AgSiF5 (space group C2/c, #15) was studied in DFT-r2SCAN, where its energy above the hull (EAH) equals 20 meV per atom, its cohesive energy (E_coh) equals 4.48 eV atom⁻¹ and its ρ equals 3.95 g/cc. Within r²SCAN+rVV10, Tl3NpSb3S8 (space group R-3m, #166) is found to have an energy above the hull (EAH) of 42 meV per atom, a cohesive energy (E_coh) of 3.66 eV atom⁻¹, a ρ of 6.01 g/cc and a SOC-corrected formation energy of -0.640 eV atom⁻¹. Within r²SCAN+rVV10, C12H9GdN2O8 (space group Cc) is found to have an energy above the hull (EAH) of 171 meV per atom, a cohesive energy (E_coh) of 5.47 eV atom⁻¹ and a ρ of 2.39 g/cc. Rb3Tl2Br5 (space group C2/m, #12) was studied in r²SCAN+rVV10, where its energy above the hull (EAH) equals 18 meV per atom, its cohesive energy (E_coh) equals 3.02 eV atom⁻¹, its ρ equals 4.61 g/cc and its SOC-corrected formation energy equals -1.519 eV atom⁻¹. La3O3S (space group R-3, #148) was studied in DFT-r2SCAN, where its energy above the hull (EAH) equals 20 meV per atom, its cohesive energy (E_coh) equals 6.65 eV atom⁻¹ and its ρ equals 5.58 g/cc. Li6Co2O7 (space group P-1, #2) was studied in r²SCAN+U, where its energy above the hull (EAH) equals 47 meV per atom and its ρ equals 3.56 g/cc. CsGdMgSe3 (space group Cmcm, #63) was studied in r²SCAN+rVV10, where its energy above the hull (EAH) equals 14 meV per atom, its cohesive energy (E_coh) equals 4.32 eV atom⁻¹ and its ρ equals 4.86 g/cc. Within DFT-r2SCAN, K6InF12 (space group R-3, #148) is found to have an energy above the hull (EAH) of 36 meV per atom, a cohesive energy (E_coh) of 3.46 eV atom⁻¹ and a ρ of 2.65 g/cc.